{"formula": "MgPt₉Sn₂", "sg": "P4/mmm", "xc": "r²SCAN", "cell volume V [Å³]": 190.8, "number of formula units Z": 1}
{"formula": "Sc₄AuSe₃", "sg": "P2/c", "xc": "PBEsol", "cell volume V (16 atoms) [Å³]": 319.9}
{"formula": "Ti₄MoCu₃", "sg": "P4/mmm", "xc": "r²SCAN", "unit cell volume [Å³]": 118.5, "number of formula units Z": 1, "volume per atom [Å³]": 14.82}
{"formula": "NaCu₃Fe₄O₁₂", "sg": "Im3̄", "xc": "r²SCAN", "conventional cell volume [Å³]": 368.4, "number of atoms in the cell": 40}
{"formula": "B₄As₃N", "sg": "P4̄3m", "xc": "LDA", "unit cell volume [Å³]": 89.60, "number of formula units Z": 1}
{"formula": "Ga₅AlSb₅As", "sg": "P3m1", "xc": "r²SCAN+rVV10", "unit cell volume (Z = 1) [Å³]": 329.8}
{"formula": "BaZn3Al2", "sg": "P6/mmm", "xc": "r²SCAN+rVV10", "cell volume V (6 atoms) [Å³]": 120.5}
{"formula": "Hf₄RhCd", "sg": "P4/mmm", "xc": "TPSS", "cell volume V (6 atoms) [Å³]": 119.8}
{"formula": "Ni₂In₃Al", "sg": "Cmmm", "xc": "PBEsol", "unit cell volume [Å³]": 435.5, "number of atoms in the cell": 24}
{"formula": "Li₂Ta₂Ir₃Al", "sg": "R3m", "xc": "PBE", "unit-cell volume (hexagonal axes, 24 atoms) [Å³]": 354.5, "volume per atom [Å³]": 14.77}
{"formula": "hcp Ag", "sg": "P63/mmc", "xc": "r²SCAN", "cell volume V (2 atoms) [Å³]": 34.83}
{"formula": "BaCO₃", "sg": "P4₁2₁2", "xc": "r²SCAN", "unit cell volume [Å³]": 300.4, "number of atoms in the cell": 20}
{"formula": "Cs₂AgAuO₂", "sg": "C2/m", "xc": "r²SCAN", "cell volume [Å³]": 363.7, "number of atoms in the cell": 12, "volume per atom [Å³]": 30.31}
{"formula": "NbAl3", "sg": "Pm-3m", "xc": "PET-OMAD-S (machine-learned potential)", "conventional cell volume [Å³]": 62.17, "number of formula units Z": 1}
{"formula": "Cd₄Mg₂STe₅", "sg": "P3m1", "xc": "r²SCAN-L", "unit cell volume [Å³]": 393.9, "number of atoms in the cell": 12}
{"formula": "Ca₂LuPd₇P₃", "sg": "I4̄m2", "xc": "MACE-MPA-0 (machine-learned potential)", "unit-cell volume (Z = 2) [Å³]": 462.0, "volume per atom [Å³]": 17.77}
{"formula": "CaN2", "sg": "I4/mmm", "xc": "GAM", "conventional cell volume (6 atoms) [Å³]": 80.29}
{"formula": "kröhnkite (Na₂Cu(SO₄)₂·2H₂O)", "xc": "r²SCAN", "cell volume V (Z = 2) [Å³]": 381.1, "volume per atom [Å³]": 10.03}
{"formula": "WC-type NbN", "xc": "r²SCAN", "unit cell volume [Å³]": 21.72, "number of atoms in the cell": 2, "volume per atom [Å³]": 10.86}
{"formula": "CsIrTeO₆", "sg": "Imma", "xc": "r²SCAN", "cell volume V (Z = 4) [Å³]": 525.2, "volume per atom [Å³]": 14.59}
{"formula": "body-centered cubic Ar", "xc": "r²SCAN+D3(BJ)", "unit cell volume (2 atoms) [Å³]": 76.15}
{"formula": "rock-salt MgO", "xc": "MACE-MPA-0 (machine-learned potential)", "unit cell volume (8 atoms) [Å³]": 77.12, "volume per atom [Å³]": 9.639}
{"formula": "TbMn4Sb12", "sg": "Im-3", "xc": "PBE", "cell volume V [Å³]": 807.5, "number of atoms in the cell": 34}
{"formula": "Sc₁₅SnGe₃₂", "sg": "Cm", "xc": "r²SCAN", "conventional cell volume [Å³]": 1798, "number of formula units Z": 2}
{"formula": "ScRuSn₅", "sg": "P4/mmm", "xc": "PBEsol", "unit cell volume (Z = 1) [Å³]": 156.6, "volume per atom [Å³]": 22.37}
{"formula": "SrCaRu2SiGe", "sg": "P4mm", "xc": "rev-vdW-DF2", "cell volume [Å³]": 129.8, "number of formula units Z": 1}
{"formula": "Cs₂KTlCl₆", "sg": "Fm3̄m", "xc": "r²SCAN", "unit-cell volume (Z = 4) [Å³]": 1367, "volume per atom [Å³]": 34.17}
{"formula": "Sn₂CGe", "sg": "P3m1", "xc": "SevenNet-l3i5 (machine-learned potential)", "unit cell volume (Z = 1) [Å³]": 91.33}
{"formula": "Co2GaAl", "sg": "P-6m2", "xc": "r²SCAN", "cell volume [Å³]": 49.76, "number of formula units Z": 1}
{"formula": "HgMo₂Te₄", "sg": "R3̄m", "xc": "HSE06+D3", "unit cell volume (hexagonal axes) [Å³]": 501.7, "number of formula units Z": 3}
{"formula": "In₃GaTeSe₂S", "sg": "Pm", "xc": "r²SCAN+D3(BJ)", "unit cell volume [Å³]": 233.3, "number of formula units Z": 1}
{"formula": "CaPd₇Sb₂", "sg": "I4/mmm", "xc": "r²SCAN", "conventional cell volume (20 atoms) [Å³]": 368.2}